β-Ga2O3 [C2/m], Mg on Ga's site next to interstitial Ga by HSE → net spin moment (charge +2) 0 μB, net spin moment (charge 0) 0 μB
α-quartz silicon(IV) oxide, (H(i) + N(O)) complex by HSE → net spin moment (charge +1) 1 μB, net spin moment (charge 0) 0 μB
hexagonal lanthanum sesquioxide, (Si(La) + F(O)) complex by HSE → net spin moment (charge 0) 0 μB
wurtzite BeO [P63mc], F on O's site next to a vacancy of Be by HSE → net spin moment (charge 0) 1 μB, net spin moment (charge -1) 0 μB, net spin moment (charge -3) 0 μB
α-gallium mononitride, As(N) defect by HSE → net spin moment (charge +1) 1 μB, net spin moment (charge 0) 0 μB
2H-moly disulfide [P63/mmc, hexagonal], (O(S) + C(S)) complex by HSE (remark: C_S–O_S(0) has its parts in two layers) → net spin moment (charge 0) 0 μB
romarchite (tin(II) oxide), (Na(Sn) + In(Sn)) complex by HSE → net spin moment (charge 0) 0 μB, net spin moment (charge -2) 0 μB
rock-salt magnesium monoxide, (Va(Mg) + Va(Mg)) complex by HSE → net spin moment (charge -2) 2 μB, net spin moment (charge -3) 1 μB
Cu2O [Pn-3m], Cl on O's site next to N on O's site by HSE (remark: Cl_O–N_O(-1) has rearranged away from the named sites; Cl_O–N_O can rearrange into a lower defect) → net spin moment (charge -1) 1 μB
rhombohedral LaAlO3 [R-3c], N on O's site next to a vacancy of Al by HSE (remark: the host may rearrange around N_O–v_Al(+4)) → net spin moment (charge +4) 0 μB
2H-WSe2 [P63/mmc], P on Se's site next to a vacancy of W by HSE (remark: P_Se–v_W(-3) may not be converged; P_Se–v_W can rearrange into a lower defect; another spin is within 0.1 eV) → net spin moment (charge -3) 0 μB
diamond cubic elemental silicon, (Na(i) + Sn(Si)) complex by HSE → net spin moment (charge +1) 0 μB
α-Al2O3 [R-3c], Zr on Al's site next to Zr on Al's site by HSE (remark: another spin is within 0.1 eV) → net spin moment (charge 0) 0 μB
HfSiO4 [I41/amd], vacancy of O next to interstitial H by HSE (remark: the atom fills the vacancy) → net spin moment (charge +1) 0 μB
bixbyite In2O3 [Ia-3], Hf on In's site next to a vacancy of O by HSE → net spin moment (charge +3) 0 μB, net spin moment (charge +2) 1 μB, net spin moment (charge +1) 0 μB
zinc-blende aluminium arsenide, Si(Al) defect by HSE → net spin moment (charge +1) 0 μB
cubic zinc monoselenide, Li(Zn) defect by HSE → net spin moment (charge -1) 0 μB
4H-carborundum [P63mc, hexagonal], (Va(C) + B(C)) complex by HSE → net spin moment (charge +1) 0 μB, net spin moment (charge 0) 1 μB, net spin moment (charge -1) 0 μB
cubic gallium monoarsenide, (Te(As) + B(Ga)) complex by HSE → net spin moment (charge +1) 0 μB
anatase titanium(IV) oxide, (Va(O) + Y(Ti)) complex by HSE (remark: Y_Ti–v_O(+1) is lower with its parts further apart) → net spin moment (charge +1) 0 μB
hexagonal boron nitride, (Al(B) + Al(B)) complex by HSE (remark: Al_B–Al_B(0) has rearranged away from the named sites) → net spin moment (charge 0) 0 μB
cubic indium monophosphide [F-43m, cubic], (O(P) + Cd(In)) complex by HSE → net spin moment (charge 0) 0 μB
hafnium(IV) oxide [Pca21, orthorhombic], (La(Hf) + F(O)) complex by HSE → net spin moment (charge +1) 1 μB, net spin moment (charge 0) 0 μB, net spin moment (charge -2) 0 μB
ordered Hf0.5Zr0.5O2 [Pc, monoclinic], (Si(Hf) + La(Zr)) complex, an ordered alloy by HSE → net spin moment (charge 0) 1 μB, net spin moment (charge -1) 0 μB
alpha-quartz germanium(IV) oxide, (H(i) + Y(Ge)) complex by HSE (remark: the host may rearrange around Y_Ge–H_i(+2)) → net spin moment (charge +2) 2 μB
wurtzite zinc monoxide [P63mc, hexagonal], (Na(Zn) + Cl(O)) complex by HSE → net spin moment (charge 0) 0 μB
cubic yttrium sesquioxide [Ia-3, cubic], (Va(Y) + Ca(Y)) complex by HSE (remark: the host may rearrange around Ca_Y–v_Y(-1)) → net spin moment (charge -1) 1 μB
β-trisilicon tetranitride [P63/m, hexagonal], (P(Si) + Ge(Si)) complex by HSE → net spin moment (charge +1) 0 μB, net spin moment (charge -1) 0 μB